Calculated properties

| Compound | Symmetry | Case | Functional | Remark | Result |
|---|---|---|---|---|---|
| orthorhombic CaNiC2 | Amm2, #38 | - | rev-vdW-DF2 | - | DOS within ~0.2 eV of EF 0.153 states/eV per atom; mean Fermi velocity ⟨vF⟩ 1.938 10⁵ m/s |
| rhombohedral RaPtCl6 | R-3m, #166 | - | BEEF-vdW | - | Hill-averaged shear modulus GH 7.63 GPa; E_Hill 19.89 GPa; elastic stiffness coefficient c11 18.08 GPa; elastic stiffness coefficient c12 10.55 GPa; elastic stiffness coefficient c13 14.50 GPa |
| Sr0.5Pb0.5Zr0.25Ge0.75O3/PbTiO3 heterojunction, pseudomorphic on Sr0.5Pb0.5Zr0.25Ge0.75O3(001) | - | - | a dielectric-dependent hybrid + spin-orbit coupling | - | valence band discontinuity ΔEv (positive if higher in Sr0.5Pb0.5Zr0.25Ge0.75O3) -0.401 eV; calculated band gap Eg of Sr0.5Pb0.5Zr0.25Ge0.75O3 3.725 eV; calculated band gap Eg of PbTiO3 2.387 eV |
| triclinic C15H11N5O | P-1, #2 | - | r2SCAN+rVV10 | - | me* 11.00 m₀ |
| triclinic C12H8CdN2O3S2 | P-1, #2 | - | r2SCAN+rVV10 | - | shear modulus G 9.2 GPa; tensile modulus 24.1 GPa; Poisson's coefficient ν 0.31; theoretical density 2.27 g/cm³; hydrostatic bulk modulus 21.1 GPa; universal elastic anisotropy (AU) 2.5 |
| monoclinic Cu2HgSnTe3Se | Cm, #8 | - | r2SCAN + spin-orbit coupling | The undoped crystal's own electrons and holes change the coefficient by 10 μV/K or more up to 10²⁰ per cm³ at 300 K, up to 10²⁰ at 600 K and up to 10²⁰ at 900 K, and the second set's often at heavier doping and lower temperature too. Those values, of which some even have their sign reversed, hang on the overlap, and on giving electrons and holes the same relaxation time. r2SCAN can close a real gap. HSE06 gives these bands a gap of 0.15 eV | intrinsic Seebeck coefficient at 300 K with DOS scattering -68 μV/K; intrinsic Seebeck coefficient at 600 K with DOS scattering -68 μV/K; intrinsic Seebeck coefficient at 900 K with DOS scattering -62 μV/K |
| tetragonal Fr2SeCl4 | I4/mmm, #139 | - | r2SCAN+rVV10 | - | calculated E_gap 2.6 eV |
| SmGa6 | P4/nbm | - | r2SCAN | - | occupation n_5d per Sm atom 2.3; centroid of the occupied Sm 5d PDOS (EF = 0) -2.56 eV; occupation n_4s per Ga atom 1.0; centroid of the occupied Ga 4s PDOS (EF = 0) -6.64 eV; occupation n_4p per Ga atom 2.0; centroid of the occupied Ga 4p PDOS (EF = 0) -3.83 eV |
| monoclinic Rb17Sc3In16Hf2O40 | Pm, #6 | - | r2SCAN | - | bulk modulus B 90 GPa |
| tetragonal Ca2Sc2Sb2O | I4/mmm, #139 | - | r2SCAN | metallic, and in good metals electrons carry most of the heat | bulk modulus divided by modulus of rigidity 1.82; longitudinal sound velocity 5.10 km/s; shear wave velocity 2.87 km/s; average acoustic velocity 3.19 km/s; Debye characteristic temperature 336 K; minimum lattice thermal conductivity κ_min 0.75 W/m·K |
| monoclinic SrCe3S6 | P21/m, #11 | - | r2SCAN+rVV10 | - | Sr-site Vzz 1.00 ×10²¹ V/m²; ηQ(Sr) 0.88; Sr NQCC (absolute value) 7.35 MHz; highest ν_NQR(Sr) 1.14 MHz |
| tetragonal Co2TiAl | P4/mmm, #123 | - | GAM | - | lowest zone-centre optic mode frequency (negative when imaginary) 189.5 1/cm |
| tetragonal Sr2Pb3 | P4/mbm, #127 | - | r2SCAN | - | shear modulus G 15.4 GPa; tensile modulus 40.2 GPa; Poisson's coefficient ν 0.31; theoretical density 7.58 g/cm³; hydrostatic bulk modulus 34.5 GPa; universal elastic anisotropy (AU) 1.4 |
| W3Te4Se2 | P-6m2 | - | r2SCAN+rVV10 | has imaginary modes | most negative vibrational frequency of the lattice -8 1/cm; phonon cut-off frequency ν_max 293 1/cm; highest zone-center longitudinal optical phonon frequency 293 1/cm |
| rhombohedral Sc3In3GaN7 | R3m, #160 | +1% biaxial strain in the (0001) plane | r2SCAN | - | strain energy 3.348 meV per atom; mean in-plane stress σ∥ (positive = tensile) 4.527 GPa |
| orthorhombic LiSb2F7 | Pnma, #62 | - | r2SCAN+rVV10 | - | m*_DOS,h 7.6 m₀; effective DOS Nv (T = 300 K) 5.2e+20 cm^-3; energy separation ΔE to the next valence band 0.00 eV |
| monoclinic CsAuBr4 | C2/c, #15 | - | r2SCAN+rVV10 | - | E_form -0.9 eV per atom |
| triclinic Zr3STe3Se2 | P1, #1 | - | rVV10 | - | lowest zone-centre optic mode frequency (negative when imaginary) 62.48 1/cm |
| TaPd5Cu2 | I4/mmm | - | r2SCAN | - | bulk modulus B 194 GPa |
| N2S3O2 | C2/c | - | r2SCAN+rVV10 | - | theoretical density 2.23 g/cm³; energy relative to competing phases 309 meV per atom; crystal binding energy relative to isolated atoms 3.66 eV per atom |
| orthorhombic Li2MgBr4 | Cmmm, #65 | Mg vacancy defect, in the growth that favours it most | r2SCAN with HSE06 band edges | - | defect formation energy of the +3 charge state for EF at the valence band edge 2.23 eV; defect formation energy of the +2 charge state for EF at the valence band edge 2.19 eV; defect formation energy of the +1 charge state for EF at the valence band edge 2.83 eV; defect formation energy of the -1 charge state for EF at the valence band edge 4.51 eV; defect formation energy of the -2 charge state for EF at the valence band edge 6.62 eV |
| MoS2 on SnS2 | - | - | HSE06 with r2SCAN's spin-orbit shift | - | calculated band gap Eg of SnS2 2.457 eV; calculated band gap Eg of MoS2 2.074 eV |
| orthorhombic Ag6Zn5In | Cmmm, #65 | - | r2SCAN | - | NN Ag–Zn separation 2.68 angstrom; NN Ag–In separation 2.85 angstrom |
| hexagonal ScNi2Al | P63/mmc, #194 | - | r2SCAN | - | Drude plasma energy ħΩ_p 3.96 eV; RMS Fermi velocity 3.31 ×10⁵ m/s; figure of merit ρ0λ 11.1 ×10⁻¹⁶ Ω m²; minimum plasma energy ħω_p 3.26 eV; highest plasma frequency ωp in any direction 5.07 eV; best-axis ρλ 7.52 ×10⁻¹⁶ Ω m² |
| monoclinic LaBiIn2Te4 | P2/m, #10 | - | r2SCAN+rVV10 | - | √⟨u²⟩ per Cartesian component for La at 0 K 0.040 angstrom; √⟨u²⟩ per Cartesian component for Bi at 0 K 0.043 angstrom; √⟨u²⟩ per Cartesian component for In at 0 K 0.053 angstrom; √⟨u²⟩ per Cartesian component for Te at 0 K 0.044 angstrom |
| tetragonal LaPdZnGe2 | I-4m2, #119 | -2% biaxial strain in the (110) plane | PBEsol | - | DOS within ~0.2 eV of EF 0.252 states/eV per atom; strain energy 8.537 meV per atom; mean in-plane stress σ∥ (positive = tensile) -3.685 GPa |
| Y6WO12(10-11) [R-3]/BN(0001) [P63/mmc] interface | - | - | r2SCAN+rVV10 with HSE06 band edges | - | valence band discontinuity ΔEv (positive if higher in Y6WO12) -0.237 eV; conduction band discontinuity ΔEc (positive if higher in Y6WO12) -1.34 eV |
| RbTmS2(10-11) [R-3m] grown on SnO2(100) [P42/mnm] | - | - | r2SCAN+rVV10 | - | work of separation W_sep 0.668 J/m2; shortest nearest-neighbour distance across the interface 2.27 angstrom; interface dipole potential -2.28 eV |
| Au3In/AlSb(001) interface | - | - | r2SCAN with HSE06 band edges | this method failed its lab check | n-SBH 1.12 eV; p-SBH 0.45 eV |
| rhombohedral BaCu2Al | R-3m, #166 | +0.75% uniaxial strain along [0001] | PET-MAD-S 1.6 (machine-learned potential) | without LO-TO splitting | highest optical phonon frequency at Γ 305 1/cm |
| cubic CuAl5S8 | F-43m, #216 | at 300 K | r2SCAN | - | heat-carrier mean free path (median) 93 nm; median group velocity of heat-carrying phonons 3.9 km/s; median phonon scattering time for heat-carrying modes 22 ps |
| tetragonal FeCoPt2 | I4/mmm, #139 | - | r2SCAN | - | Fermi-level DOS including spin-orbit effects 0.43 per eV per atom; cohesive energy per atom with spin-orbit coupling (SOC) 5.16 eV per atom |